Q: What does r2SCAN meta-GGA give for C2CuK2O6 (Fdd2, No. 43)?
A: The volume of the conventional unit cell is 1231 Å³ and the number of atoms in the cell is 88.

Q: What does DFT (PBE) give for Ag2Al6Nb4Si3Zn (Pmm2, No. 25)?
A: The conventional cell volume is 256.1 Å³, the number of atoms in the cell is 16 and the volume per atom is 16.00 Å³.

Q: What does r2SCAN meta-GGA give for Co2GeHf (Pnma, No. 62)?
A: The volume of the unit cell is 225.3 Å³ and the number of formula units Z is 4.

Q: What does r2SCAN meta-GGA give for Na2GeBr2Cl2 (Cmmm)?
A: The unit-cell volume (Z = 2) is 374.9 Å³ and the volume per atom is 26.78 Å³.

Q: What does GFN1-xTB (tight binding) give for GeSn2 (P-3m1, No. 164)?
A: The unit cell volume is 368.3 Å³ and the number of formula units Z is 4.

Q: What does r2SCAN meta-GGA give for FeIr3Mn4 (I4/mmm, No. 139)?
A: The unit-cell volume is 216.4 Å³ and the number of formula units Z is 2.

Task: estimate the MS-B86bl result for AuMg5 (P-62m, No. 189).
Answer: volume of the unit cell 121.9 Å³ and number of atoms in the cell 6

Q: What does r2SCAN meta-GGA give for Se3SnSr2 (C2/c, No. 15)?
A: The cell volume is 717.8 Å³ and the number of atoms in the cell is 24.

Q: What does HSE06 hybrid DFT give for ZrNbCu2Si4 (P4mm)?
A: The cell volume (Z = 1) is 117.2 Å³.

Q: What does r2SCAN+rVV10 give for HgI4In2Pb (C2/m, No. 12)?
A: The unit cell volume is 596.0 Å³ and the number of formula units Z is 2.

Q: What does rVV10 give for ScSnGeSbSeS4 (P3m1)?
A: The unit cell volume (9 atoms) is 213.9 Å³.

Task: estimate the r2SCAN+rVV10 result for MoReS4 (P-6m2, No. 187).
Answer: unit cell volume (Z = 1) 108.5 Å³

Q: What does r2SCAN meta-GGA give for ordered Ge0.25Si0.75O2 (Fmm2, No. 42)?
A: The cell volume V (48 atoms) is 879.3 Å³.

Task: estimate the r2SCAN+rVV10 result for Al3P2Sb (Cmc21, No. 36).
Answer: unit cell volume 550.1 Å³, number of atoms in the cell 24 and volume per atom 22.92 Å³

Q: What does HSEsol give for wulfenite (lead(II) molybdate)?
A: The unit cell volume is 349.2 Å³ and the number of formula units Z is 4.

Task: estimate the SevenNet-0 (machine-learned potential) result for Bi2CoO6Ru (P4/mmm, No. 123).
Answer: volume of the conventional unit cell (10 atoms) 122.5 Å³

Q: What does r2SCAN meta-GGA give for Cu2P4SiSn (I-4, No. 82)?
A: The cell volume is 308.6 Å³, the number of formula units Z is 2 and the volume per atom is 19.29 Å³.

Q: What does MS0 give for Al2N4SnZn (I-4, No. 82)?
A: The unit cell volume (16 atoms) is 189.6 Å³.

Task: estimate the GFN1-xTB (tight binding) result for Co2NiRuSi8 (R3m, No. 160).
Answer: unit cell volume (hexagonal axes) 527.5 Å³ and number of formula units Z 3

Q: What does MACE-MPA-0 (machine-learned potential) give for Hf3Mo2N6Zr (P-6m2, No. 187)?
A: The cell volume is 135.0 Å³ and the number of formula units Z is 1.

Task: estimate the r2SCAN meta-GGA result for Al2Ba2Bi2La8O3 (I4/mmm, No. 139).
Answer: unit-cell volume (Z = 2) 983.3 Å³ and volume per atom 28.92 Å³

Q: What does r2SCAN+U give for SrCu(OH)4·H2O (P2/c, No. 13)?
A: The unit cell volume is 251.7 Å³ and the number of formula units Z is 2.

Q: What does RPBE give for HfN2Zr (P4/mmm, No. 123)?
A: The unit cell volume is 48.33 Å³, the number of formula units Z is 1 and the volume per atom is 12.08 Å³.

Task: estimate the r2SCAN meta-GGA result for Ba2Cu2CmNbO8 (P4/mmm, No. 123).
Answer: cell volume (14 atoms) 187.5 Å³ and volume per atom 13.39 Å³

Q: What does DFT (PBEsol) give for Mo9Ta2Ti (Immm, No. 71)?
A: The unit-cell volume is 375.1 Å³, the number of formula units Z is 2 and the volume per atom is 15.63 Å³.

Q: What does DFT-LDA give for MgGePAs (I212121)?
A: The unit cell volume is 363.4 Å³ and the number of formula units Z is 4.

Task: estimate the rigid-ion Morse (force field) result for Li2TiO3 (C2/c).
Answer: volume of the conventional unit cell 213.8 Å³ and number of atoms in the cell 24

Q: What does r2SCAN meta-GGA give for Nb6O26Si4Sr3 (Pmn21, No. 31)?
A: The unit cell volume is 1059 Å³, the number of atoms in the cell is 78 and the volume per atom is 13.58 Å³.

Q: What does DFT-LDA give for HfNiPZr (Pm, No. 6)?
A: The volume of the conventional unit cell (8 atoms) is 125.2 Å³.

Q: What does BEEF-vdW give for Pd3InSn2Sb6 (R-3)?
A: The unit cell volume (hexagonal axes) is 940.7 Å³ and the number of atoms in the cell is 36.

Task: estimate the r2SCAN meta-GGA result for Ge2Pd (Cmce, No. 64).
Answer: unit cell volume 417.1 Å³, number of formula units Z 8 and volume per atom 17.38 Å³

Q: What does DFT (PBEsol) give for C2N3Nb2Ti3 (Imm2, No. 44)?
A: The unit cell volume is 200.8 Å³, the number of atoms in the cell is 20 and the volume per atom is 10.04 Å³.